{"compound": "TiMoS2Se2", "space_group": "Pm", "system": "I substituting for S (site 3 of 4), 25% I", "method": "PBEsol+DMFT", "largest lasting moment of a d shell in the paramagnet [μB]": 0.354, "largest instantaneous moment of a d shell [μB]": 1.812}